Computed values

Crystal, Symmetry, System, Functional, Remark, Result
rhombohedral MgMnPt4Al2, R-3m, -, r2SCAN, -, magnetic moment 0.56 μ_B/atom
CaMg6Al, Amm2, -, r2SCAN, -, ε_2 at 0.5 eV excluding the intraband (Drude) term 132; ε_2 at 0.75 eV excluding the intraband (Drude) term 64; ε_2 at 1 eV excluding the intraband (Drude) term 40; ε_2 at 1.25 eV excluding the intraband (Drude) term 38; ε_2 at 1.5 eV excluding the intraband (Drude) term 34; ε_2 at 2 eV excluding the intraband (Drude) term 15
rhombohedral MgHgSeS, R3m, -, r2SCAN, signs depend on the cell's orientation, second harmonic generation (SHG) coefficient d33 -48.2 pm/V; second harmonic generation (SHG) coefficient d22 44.2 pm/V; second harmonic generation (SHG) coefficient d31 -21.7 pm/V
orthorhombic Y2Zn2Ge3, Cmcm, -, r2SCAN, -, computed band gap 0.00 eV
"Pbcm CaNb2O4(010) on I4/mmm RbAgO(100), fit 2", -, -, r²SCAN+rVV10, -, work of separation 0.927 J m⁻²; minimum distance across the interface d_min 2.23 Å; interfacial dipole shift 0.809 eV
orthorhombic YMn2PN, Cmcm, "(100) slab, 5.4 Å thin film", HSE12s, doubtful: this k-mesh is coarse for a metal, E_vac − E_F 3.46 eV
monoclinic In3AsS3, Cm, 300 K, r²SCAN+rVV10, -, phonon frequency below which 50% of the heat is carried for a grain size of 100 nm 42 cm⁻¹; phonon frequency below which 90% of the heat is carried for a grain size of 100 nm 93 cm⁻¹
tetragonal Li2GeF6, P42/mnm, Ge-site Sb, r²SCAN with HSE06 band edges, -, (+/0) CTL above the VBM 5.41 eV; (+/0) CTL below the CBM 3.40 eV; (0/-) CTL above the VBM 5.74 eV; (0/-) CTL below the CBM 3.07 eV
trigonal Cs2AgPuBr6, P-3m1, -, r²SCAN+rVV10 shifted to the HSE06 gap, -, lowest photon energy with direct absorption coefficient α_dir ≥ 1 μm⁻¹ 3.63 eV; computed optical absorption onset relative to E_g 0.33 eV; lowest photon energy with direct absorption coefficient α_dir ≥ 10 μm⁻¹ 5.43 eV; direct-transition absorption coefficient α(589 nm) 0.00 per μm; photovoltaic efficiency limit of a 0.5 μm film from direct optical transitions 0.6 %
La2RuPt3Ge4, P-4m2, -, r2SCAN, -, rigidity modulus 61.7 GPa; Young's modulus E 162 GPa; Poisson ratio 0.31; density 10.9 g/cm3; bulk modulus 143 GPa; A_U 0.13
cubic Ag3TaTe4, P-43m, -, r²SCAN+rVV10, -, "dE_g/dP -31.7 meV/GPa; computed change in band gap per unit volumetric strain 0.71 eV; computed direct band gap deformation potential ∂E_g,dir/∂ln V 0.50 eV; bulk modulus 22.4 GPa"
trigonal Bi3Te2S, P-3m1, W as a dilute alloying solute, r²SCAN+rVV10, it replaces Bi; with a chemical potential of 0.0 eV for the replaced atom, solution energy referenced to the solute's elemental chemical potential 1.66 eV
orthorhombic CsZnAlAs2, Cmme, -, r²SCAN+rVV10, -, ΔE_hull 70 meV/atom; E_coh 3.04 eV/atom; density 4.43 g/cm3
MoNi12Al3, P4/mmm, -, r2SCAN, -, worst-axis resistivity scaling figure of merit ρ_0 × λ 72.7 ×10⁻¹⁶ Ω m²; transport spin polarization P_t 13 %
monoclinic Cu3Ag3Sn2In2, Pm, -, r²SCAN+SOC, -, computed band gap 0.00 eV
Ba2PbV6O18, C222, -, r2SCAN, -, electron band mass 2.97 mₑ